* LaYAl<sub>3</sub> in Cmcm, orthorhombic: r2SCAN meta-GGA unscreened Drude plasma energy 2.56 eV, minimum Drude plasma frequency over polarization directions 1.81 eV, lowest plasmon energy 12.62 eV, solar energy absorption of an opaque layer 48 %, VLT (10 nm film) 31 %, bandwidth of hyperbolic dispersion 0.00 eV